Calculated properties

| formula | symmetry | case | method | result |
|---|---|---|---|---|
| trigonal C1 Hf6 N1 O1 | P312, no. 149 | uniaxial [1$\bar{1}$00] strain of -4.5% | GGA-PBEsol | lowest optical phonon at the zone centre (negative if imaginary) 85.95 cm⁻¹ |
| monoclinic Ca1 Cu2 Sn2 | C2/m, no. 12 | - | r2SCAN meta-GGA | lowest optical phonon at the zone centre (negative if imaginary) 96.32 cm⁻¹ |
| tetragonal As1 Ga1 In1 Sb1 | P$\bar{4}$m2, no. 115 | - | PET-OMat-S (machine-learned potential) | lowest optical phonon at the zone centre (negative if imaginary) 41.61 cm⁻¹ |
| rhombohedral Ge3 S3 Se1 Sn1 | R3m, no. 160 | - | PET-OMAD-S (machine-learned potential) | lowest optical phonon at the zone centre (negative if imaginary) 50.44 cm⁻¹ |
| cubic Ru2 W1 Zn1 | Fm$\bar{3}$m, no. 225 | at a pressure of 2.5 GPa | vdW-DF3-opt1 | lowest optical phonon at the zone centre (negative if imaginary) 139.0 cm⁻¹ |
| rhombohedral Cu3 Mg2 Ni1 | R$\bar{3}$m, no. 166 | - | EAM (force field) | lowest optical phonon at the zone centre (negative if imaginary) 82.83 cm⁻¹ |
| Y2NiP | Amm2 | - | GGA-PBEsol | lowest optical phonon at the zone centre (negative if imaginary) 127.2 cm⁻¹; electron-phonon coupling constant λ 0.464; electrons' mean free path at 300 K 2.828 nm |
| rhombohedral Ge1 Sb1 Sc2 | R$\bar{3}$m, no. 166 | keeping the Sc$_{2}$SnSb lattice | MACE-MPA-0 (machine-learned potential) | lowest optical phonon at the zone centre (negative if imaginary) 96.87 cm⁻¹ |
| tetragonal silver tetrachlorogallate | I$\bar{4}$, no. 82 | - | r2SCAN meta-GGA | lowest optical phonon at the zone centre (negative if imaginary) 32.03 cm⁻¹ |
| rhombohedral Al4 As7 In3 | R3m, no. 160 | - | PET-OMAD-S (machine-learned potential) | lowest optical phonon at the zone centre (negative if imaginary) 27.48 cm⁻¹; mean lattice thermal conductivity at 300 K 14.36 W/(m K); lattice thermal conductivity across the c axis at 300 K 16.84 W/(m K); lattice thermal conductivity along the c axis at 300 K 9.388 W/(m K); mean lattice thermal conductivity at 300 K with a single isotope of each element 14.37 W/(m K) |
| cubic Ba3 N1 Sn1 | Pm$\bar{3}$m, no. 221 | - | vdW-DF2 | lowest optical phonon at the zone centre (negative if imaginary) 36.93 cm⁻¹ |
| tetragonal Al1 Ni2 Pd1 | P4/mmm, no. 123 | - | MACE-MPA-0 (machine-learned potential) | lowest optical phonon at the zone centre (negative if imaginary) 137.0 cm⁻¹ |